AgZnInSe3 (Cm, No. 8), conduction electrons
functional: HSE06+SOC
(S²σ/τ)_max at room temperature: 1.3 ×10¹⁰ W/(m K² s)
(S²σ/τ)_max at T = 600 K: 3.5 ×10¹⁰ W/(m K² s)
(S²σ/τ)_max at T = 900 K: 6.4 ×10¹⁰ W/(m K² s)

RuCo2Al (Fm-3m)
functional: GGA-PBEsol
volume: 12.0 Å3/atom